According to r²SCAN, Ru$_{2}$La$_{6}$Ge (C2/c) has a calculated band gap of 0.00 eV. According to r²SCAN+rVV10, RuAg$_{2}$TlCl$_{8}$ (P2/m) has a distance to the next valence band of its spin of 0.25 eV. At the r²SCAN+rVV10 with HSE06 band edges level, an In interstitial (In$_{\mathrm{i}}$) in In$_{2}$SrSe$_{4}$ (Fddd) (remark: further charges may be stable) shows an emission width at 300 K (electron capture at charge +3) of 0.55 eV. At the r²SCAN with HSE06 band edges level, Co$_{3}$YO$_{6}$ (C2/m) (remark: only lower bounds) shows a p type limit above valence band of 0.46 eV and a n type limit below conduction band of 1.23 eV.